Simulation summary

## Cu6AuGe [P-6m2]
DFT-LDA results
cell volume: 97.66 Å³
number of formula units Z: 1

## RuNi4W [F-43m]
r2SCAN meta-GGA results
cell volume: 279.1 Å³
number of formula units Z: 4